PBEsol run on ZrYAs2 in R-3m, No. 166, on the lattice of YZrP2 finished: calculated bandgap = 0.0 eV
HSE06 run on SrBi2Nb2O9 in Cmc21 finished: calculated bandgap = 3.8 eV; vs measured: band gap 3.43 eV (orthorhombic)
SG4 run on ScRhAs in Pnma, (001) surface, 11.2 Å film finished: calculated bandgap = 0.0 eV
HSE06 run on 1T-SiTe2 finished: calculated bandgap = 0.0 eV
HSE06 run on CaSr2BaSe4 in P2/m, No. 10 finished: calculated bandgap = 2.9 eV
HSE06 run on Sc2GeSb2Te7 in P-3m1, No. 164, -1% biaxial strain in the (0001) plane finished: calculated bandgap = 0.5 eV
r²SCAN run on Ti2Nb4Al3C3 in C2/c finished: calculated bandgap = 0.0 eV
HSE06 run on La4AgS7 in C2/m, +1.2% biaxial strain in the (010) plane (remark: doubtful: a missing or small moment may come from starting with too little spin, or none) finished: calculated bandgap = 0.0 eV
HSE06 run on AcGeMoO6 in P312, No. 149 finished: calculated bandgap = 2.0 eV
r²SCAN run on MgIn in I41/amd finished: calculated bandgap = 0.0 eV
r²SCAN-L run on L12 Cu3Pd in Pm-3m, No. 221 finished: calculated bandgap = 0.0 eV; vs measured: Cu3Pd (Fm-3m): band gap 0 eV (a metal, no gap)
evGW0@r²SCAN run on HP1-SiS2, +1.2% shear strain between [010] and [100] finished: calculated bandgap = 5.2 eV
HSE06+D3 run on C6N4 in P-43m, No. 215 finished: calculated bandgap = 5.3 eV
r²SCAN run on Li3Ga(BO3)2 in P-1 finished: calculated bandgap = 5.0 eV
HSE06 run on Al4N3P in Pm, No. 6 finished: calculated bandgap = 1.5 eV
HSE06 run on low-temperature argyrodite Cu8GeS6 finished: calculated bandgap = 1.8 eV
BEEF-vdW run on Pt5S3Se5Te2 in P3m1, No. 156 finished: calculated bandgap = 0.0 eV
HSE06 run on IrAlO4 in I41md, No. 109 finished: calculated bandgap = 0.8 eV
HSE06 run on melilite-type Be2La2GeO7 finished: calculated bandgap = 6.0 eV
HSE06 run on BiIn3Cu4 in C2/c, No. 15 finished: calculated bandgap = 0.0 eV
HSE06 run on SnAc2I2 in R-3m, No. 166 finished: calculated bandgap = 0.7 eV
PBE0 run on Cu3Fe4AuO8 in R-3m finished: calculated bandgap = 2.1 eV
r²SCAN run on Al2Zn3S6 in R3, No. 146 finished: calculated bandgap = 3.2 eV
HSE06 run on CeCa2F8 in C2/m, No. 12 finished: calculated bandgap = 3.9 eV
HSE06 run on MoW2S6 in P3m1, No. 156 finished: calculated bandgap = 1.4 eV
DD-r²SCANH run on Si2CN4 in Aea2 finished: calculated bandgap = 7.3 eV
r²SCAN0 run on GdTaO4 in P2/c, -2% biaxial strain in the (001) plane finished: calculated bandgap = 6.9 eV
HSE06 run on PtPdGeSi in Pmc21, No. 26 finished: calculated bandgap = 0.0 eV
HSE06 run on 6H-CdI2 in P3m1, No. 156 finished: calculated bandgap = 3.2 eV; vs measured: CdI2 (phase not stated): band gap 3.5 eV
HSE06 run on PrSr2SbO6 in P21/c, No. 14 (remark: 4f levels left out) finished: calculated bandgap = 5.5 eV
HSE06 run on TiSe2O6 in P21/c, No. 14 finished: calculated bandgap = 4.0 eV
HSE06 run on TaScN2 in P63/mmc, No. 194 finished: calculated bandgap = 0.2 eV